According to HSE06 with spin–orbit coupling, hexagonal Na3P (space group P63/mmc) has an intrinsic Seebeck coefficient at 600 K with DOS scattering of -852 μV K⁻¹ and an intrinsic Seebeck coefficient at 900 K with DOS scattering of -544 μV K⁻¹. At the DFT (r2SCAN) level, ordered YIn0.75Al0.25 (space group P4/mmm, tetragonal) (remark: metallic, and in good metals electrons carry most of the heat) shows a ratio of bulk to shear moduli (K/G) of 2.29, a longitudinal acoustic velocity of 4.12 km s⁻¹, a shear sound velocity of 2.16 km s⁻¹, an average elastic wave velocity vm of 2.42 km s⁻¹, a characteristic Debye temperature Θ of 244 K and an amorphous limit of the lattice thermal conductivity of 0.54 W m⁻¹ K⁻¹. According to DFT (PBEsol), Ag1 Au1 Br6 (space group P312, trigonal) has a volume of 26.3 Å³/atom. According to r2SCAN+rVV10, Cd1 H2 I1 N1 (space group Pmma, orthorhombic) has a conduction-band effective mass of 0.30 m_0. At the DFT (r2SCAN) level, As1 Na1 O5 Tc1 (space group Pna21, orthorhombic) shows a shear modulus of 45 GPa and a tensile modulus of 108 GPa. According to DFT (PBEsol), Ag2Zr2Zn (space group I4/mmm) has a density of states within about 0.2 eV of the Fermi energy of 0.878 states/eV per atom, a Drude ħω_p (rms average over x, y and z) of 4.879 eV, a basal-plane Drude plasma energy ħω_p of 5.176 eV, a c-axis unscreened plasma energy of 4.223 eV, a direction-averaged ρλ of 9.463 10⁻¹⁶ Ω m² and an in-plane ρ0 × λ (⊥ c) of 8.288 10⁻¹⁶ Ω m². According to r2SCAN+rVV10, P213 PtAl(100) on Fd-3m HfW2(100) has a work of separation W_sep of 3.75 J/m2, a shortest interatomic distance across the interface of 2.51 Å and a work function of PtAl minus that of HfW2 of 0.634 eV. According to DFT (r2SCAN), the (001) surface of BaNiSn3 (space group I4mm) (ending in half a plane of Ba over Sn and, on the other side, ending in half a plane of Ba over Ni) has an average surface energy of 0.84 J/m2 and a mean surface stress (fxx + fyy)/2 (tension positive) of 0.1 N/m. According to DFT (r2SCAN), NiAu3As8 (space group R-3) has an ε″ (interband, 3 eV) of 21 and an ε″ (interband, 5 eV) of 6.9. At the r2SCAN+rVV10 with HSE06 band edges level, a Sr-on-Ag substitution in Ag1 Cs1 O1 (space group I4/mmm, tetragonal) shows a zero-phonon transition energy for hole capture by the q = 0 defect of 2.21 eV, a lattice relaxation energy for hole capture by the 0 charge state of 0.29 eV, an average vibrational quantum for hole capture by a center of charge 0 of 27 meV, a classical nonradiative hole-trapping barrier (defect charge 0 before capture) of 3.14 eV, a photoluminescence peak energy for radiative recombination of a valence-band hole with the defect in charge state 0 of 1.92 eV and an emission FWHM at 300 K for hole capture in charge state 0 of 0.30 eV. According to DFT (PBEsol), Ga3 N1 O3 (space group R-3m, rhombohedral) has a minimum optical phonon frequency ω_min at the Γ point (imaginary modes negative) of 79.24 cm-1, a κl,avg (300 K) of 16.30 W m⁻¹ K⁻¹, a lattice contribution to the thermal conductivity normal to the c axis at 300 K of 15.86 W m⁻¹ K⁻¹, a κph ∥ c at 300 K of 17.19 W m⁻¹ K⁻¹ and an isotopically pure lattice thermal conductivity κ_pure at 300 K, averaged over x, y and z of 16.46 W m⁻¹ K⁻¹. At the r2SCAN+U level, F6 Fe2 Zn1 (space group P42/mnm, tetragonal) shows a one-dimensional rms displacement of Zn atoms at 0 K of 0.042 Å, a one-dimensional rms displacement of Fe atoms at 0 K of 0.043 Å and a one-dimensional rms displacement of F atoms at 0 K of 0.064 Å. According to DFT (r2SCAN), PdAuAl (space group P-62m) has a volume of 15.4 Å³/atom. According to PET-MAD-S 1.6+D3(BJ) (machine-learned potential), an atomically thin sheet of At4 Mg1 Sn1 (space group C2/m, monoclinic) (2 layers) has an energy of cleavage of 0.20 J/m2. According to r2SCAN+rVV10, As2 Cs1 Cu4 (space group R-3m, rhombohedral) has a volume of 19.1 Å³/atom. According to r2SCAN+rVV10, As3 La8 Sb1 Te4 (space group R-3m, rhombohedral) has a ħω_p of 3.08 eV, an RMS Fermi velocity of 5.31 ×10⁵ m/s, a ρ0λ product of 29.2 ×10⁻¹⁶ Ω m², a minimum plasma frequency of 2.77 eV, a Drude plasma energy (maximum over directions) of 3.23 eV and a ρ × λ (best axis) of 26.9 ×10⁻¹⁶ Ω m².